DFT results

Compound  Symmetry  Functional  Result
Ti3Nb3Pb2  R32  DFT-PBEsol  volume of the conventional unit cell (hexagonal axes) 438.3 Å³; number of formula units Z 3; volume per atom 18.26 Å³
NiCo2RuSi2  P3m1  DFT (LDA)  volume of the conventional unit cell (6 atoms) 64.56 Å³
MnPt3Ni12  P4/mmm  DFT-PBEsol  volume of the conventional unit cell 183.4 Å³; number of formula units Z 1
CdAgCuGeS3Se  P1  hybrid DFT (HSE06)  volume of the conventional unit cell (8 atoms) 179.0 Å³